Simulation summary

## arsenopyrite-type FeSbS
DFT-r2SCAN results
average Bader charge of Fe: 0.36 e
average Bader charge of Sb: 0.38 e
average Bader charge of S: -0.74 e

## fluorcaphite (SrCa4P3O12F)
DFT-r2SCAN results
average Bader charge of Sr: 1.66 e
average Bader charge of Ca: 1.67 e
average Bader charge of P: 3.86 e
average Bader charge of O: -1.59 e
average Bader charge of F: -0.85 e